Calculated properties

r2SCAN gives IrRhMg$_{4}$Si$_{2}$ (P-6m2, no. 187) an energy above the convex hull of 1 meV atom⁻¹, a cohesive energy (E$_{coh}$) of 4.21 eV/atom, a N(E$_{F}$) of 0.18 per eV per atom, an unrenormalised electronic heat capacity coefficient of 3.52 mJ/(mol K²), a density of 5.60 g/cm^3 and a spin-orbit-corrected formation energy per atom of -0.606 eV/atom. PET-MAD, by thermodynamic integration gives Sr2ScGe (I4/mmm) a T$_{m}$ (universal MLIP) of 1073 K, a melting enthalpy ΔH$_{m}$ from a foundation-model potential of 42.4 kJ/mol and a ΔV/V on melting (uMLIP) of 4.7 %. PBEsol+DMFT gives AlV$_{4}$Se$_{8}$ (F-43m, no. 216) an electronic specific heat coefficient of 69.36 mJ/(mol K²). r2SCAN+rVV10 gives Sn$_{4}$MgAs$_{5}$ (P3m1, no. 156) an energy above the convex hull of 105 meV atom⁻¹, a cohesive energy (E$_{coh}$) of 3.21 eV/atom, a N(E$_{F}$) of 0.12 per eV per atom, an unrenormalised electronic heat capacity coefficient of 2.7 mJ/(mol K²), a density of 4.73 g/cm^3 and a spin-orbit-corrected formation energy per atom of -0.109 eV/atom. r2SCAN gives Sr6Cr9O2S22 (R-3) a C$_{V}$ at 50 K of 230 J/(mol K), a C$_{V}$ at 100 K of 511 J/(mol K), a C$_{V}$ at 200 K of 780 J/(mol K), a C$_{V}$ at 298 K of 874 J/(mol K), a C$_{V}$ at 600 K of 944 J/(mol K) and a C$_{V}$ at 1000 K of 963 J/(mol K). r2SCAN+rVV10 predicts that ordered LaTe$_{0.75}$S$_{0.25}$ (Cmmm, no. 65) has an energy above the convex hull of 27 meV atom⁻¹, a cohesive energy (E$_{coh}$) of 5.41 eV/atom, a N(E$_{F}$) of 0.42 per eV per atom, an unrenormalised electronic heat capacity coefficient of 1.98 mJ/(mol K²), a density of 6.36 g/cm^3 and a spin-orbit-corrected formation energy per atom of -1.967 eV/atom. r2SCAN, harmonic gives B$_{2}$O$_{3}$ (I2$_{1}$3, no. 199) (at: H) a high-to-low edge ratio of the lowest-lying vibrational band gap at the r2SCAN level (1 if no gap opens) of 1.74, a zero-point energy (r2SCAN) of 133.1 meV atom⁻¹, a DFT (r2SCAN) vibrational entropy at T = 298 K of 76.0 J/(mol K) and a lowest phonon at H (negative if imaginary) by r2SCAN of 5 cm⁻¹. Experiment gives B2O3 (hexagonal, P3121) a standard entropy of 53.97 J/(mol K) (298 K). r2SCAN gives RhNiMgSc (F-43m, no. 216) an energy above the convex hull of 62 meV atom⁻¹, a cohesive energy (E$_{coh}$) of 4.54 eV/atom, a N(E$_{F}$) of 0.37 per eV per atom, an unrenormalised electronic heat capacity coefficient of 3.44 mJ/(mol K²) and a density of 6.32 g/cm^3. r2SCAN predicts that Al$_{2}$ZnPt$_{4}$Mg (R-3m, no. 166) has an energy above the convex hull of 59 meV atom⁻¹, a cohesive energy (E$_{coh}$) of 5.03 eV/atom, a N(E$_{F}$) of 0.36 per eV per atom, an unrenormalised electronic heat capacity coefficient of 6.88 mJ/(mol K²), a density of 13.2 g/cm^3 and a spin-orbit-corrected formation energy per atom of -0.856 eV/atom. r2SCAN+U+rVV10 predicts that Ag5NiBr8 (Immm) has an energy above the convex hull of 16 meV atom⁻¹, a N(E$_{F}$) of 0.39 per eV per atom, an unrenormalised electronic heat capacity coefficient of 12.9 mJ/(mol K²) and a density of 5.87 g/cm^3. a learned potential, harmonic, at constant volume, without any electrons' part, on a structure that the potential relaxed and DFT didn't gives TaTi$_{2}$Zr$_{3}$O (Fd-3m, no. 227) (element: Ta) a constant-volume heat capacity C$_{V}$ at 298 K (MLIP, harmonic approximation) of 161.0 J/(mol K). r2SCAN predicts that GeO$_{2}$ (Pna2$_{1}$, no. 33) has an entropy of lattice vibrations at 50 K of 6.0 J/(mol K), an entropy of lattice vibrations at 100 K of 17.1 J/(mol K), an entropy of lattice vibrations at 200 K of 39.3 J/(mol K), an entropy of lattice vibrations at 298 K of 57.9 J/(mol K), an entropy of lattice vibrations at 600 K of 99.9 J/(mol K) and an entropy of lattice vibrations at 1000 K of 135.3 J/(mol K). In experiments on GeO2 (phase not stated), the standard entropy is 39.7 J/(mol K) (298 K). r2SCAN gives Zn$_{13}$Cu$_{3}$ (Amm2, no. 38) an energy above the convex hull of 9 meV atom⁻¹, a cohesive energy (E$_{coh}$) of 1.99 eV/atom, a N(E$_{F}$) of 0.19 per eV per atom, an unrenormalised electronic heat capacity coefficient of 7.2 mJ/(mol K²) and a density of 8.07 g/cm^3. PET-OMat, harmonic, on a structure that the potential relaxed and DFT didn't predicts that Hf$_{2}$InFeO$_{6}$ (P2$_{1}$/c, no. 14) has a first phononic band gap edge ratio from a machine-learned interatomic potential (upper/lower, 1 when there is no gap) of 1, a zero-point energy from a machine-learned potential of 59.7 meV atom⁻¹ and a harmonic lattice entropy at 298 K from ML force field phonons of 223 J/(mol K). r2SCAN gives NiCo$_{2}$La$_{2}$ (C2/m, no. 12) an energy above the convex hull of 68 meV atom⁻¹, a cohesive energy (E$_{coh}$) of 4.46 eV/atom, a N(E$_{F}$) of 0.64 per eV per atom, an unrenormalised electronic heat capacity coefficient of 7.55 mJ/(mol K²) and a density of 7.71 g/cm^3. r2SCAN predicts that D022 Al$_{3}$Nb has an energy above the convex hull of 0.0 meV atom⁻¹, a cohesive energy (E$_{coh}$) of 4.78 eV/atom, a N(E$_{F}$) of 0.13 per eV per atom, an unrenormalised electronic heat capacity coefficient of 1.24 mJ/(mol K²) and a density of 4.58 g/cm^3. In the lab, Al3Nb (DO22, I4/mmm) shows a density of 4.5 g/cm³ (approximate). PBEsol+DMFT predicts that Al$_{3}$Co$_{4}$Nb (I4/mmm, no. 139) ((001) biaxial strain, ε = -2%) has an electronic specific heat coefficient of 27.552 mJ/(mol K²). PBEsol+DMFT predicts that V2Ga3 (P-1) has an electronic specific heat coefficient of 6.080 mJ/(mol K²). r2SCAN predicts that Zn$_{2}$Hf$_{3}$ (P4/mmm, no. 123) has an energy above the convex hull of 34 meV atom⁻¹, a cohesive energy (E$_{coh}$) of 4.59 eV/atom, a N(E$_{F}$) of 0.50 per eV per atom, an unrenormalised electronic heat capacity coefficient of 5.85 mJ/(mol K²), a density of 11.87 g/cm^3 and a spin-orbit-corrected formation energy per atom of -0.186 eV/atom. r2SCAN, harmonic, at constant volume predicts that VLaO$_{4}$ (I4$_{1}$/a, no. 88) has a r2SCAN harmonic phonon heat capacity at 298 K of 113.4 J/(mol K). r2SCAN gives Heusler Co2TiAl (Fm-3m) an entropy of lattice vibrations at 50 K of 2.4 J/(mol K), an entropy of lattice vibrations at 100 K of 17.2 J/(mol K), an entropy of lattice vibrations at 200 K of 58.0 J/(mol K), an entropy of lattice vibrations at 298 K of 90.8 J/(mol K), an entropy of lattice vibrations at 600 K of 156.0 J/(mol K) and an entropy of lattice vibrations at 1000 K of 205.6 J/(mol K). r2SCAN+U, harmonic predicts that Mg2SiO4 (Fd-3m) has an upper limit over lower limit of the lowest-frequency gap in the r2SCAN+U phonon spectrum (set to 1 without a gap) of 1.26, a zero-point energy (r2SCAN+U) of 89.4 meV atom⁻¹ and a S$_{vib}$ (298 K, r2SCAN+U) of 81.9 J/(mol K). Experimentally, it has a standard entropy of 81.7 J/(mol K) (ringwoodite, 298 K). PBEsol+DMFT gives TiWTa$_{2}$ (F-43m, no. 216) an electronic specific heat coefficient of 14.652 mJ/(mol K²). PBEsol+DMFT predicts that Ni4Cu3 (R3) (on the lattice of Pt4Cu3) has an electronic specific heat coefficient of 98.00 mJ/(mol K²).